o-hafnium oxide (space group #29), complex formed by Al at the Hf position and Sr at the Hf position (Al_Hf–Sr_Hf)
functional: hybrid DFT (HSE06)
remark: the host may rearrange around Al_Hf–Sr_Hf(+3); the host may rearrange around Al_Hf(+1); the host may rearrange around Sr_Hf(+2)
complex binding energy for Al_Hf^• + Sr_Hf^•• ⇌ (Al_Hf–Sr_Hf)^••• (energy cost of separating the pair): 0.82 eV

diamond cubic silicon (space group #227), complex formed by a substitutional In dopant and the Fe interstitial (In_Si–Fe_i)
functional: hybrid DFT (HSE06)
complex binding energy for In_Si^× + Fe_i^• ⇌ (In_Si–Fe_i)^• (energy cost of separating the pair): 0.66 eV
complex binding energy for In_Si′ + Fe_i^• ⇌ (In_Si–Fe_i)^× (energy cost of separating the pair): 0.63 eV

β-silicon nitride, complex formed by Al at the Si position and Hf at the Si position (Al_Si–Hf_Si)
functional: hybrid DFT (HSE06)
complex binding energy for Al_Si^× + Hf_Si^× ⇌ (Al_Si–Hf_Si)^× (energy cost of separating the pair): 0.08 eV
complex binding energy for Al_Si′ + Hf_Si^× ⇌ (Al_Si–Hf_Si)′ (energy cost of separating the pair): -0.03 eV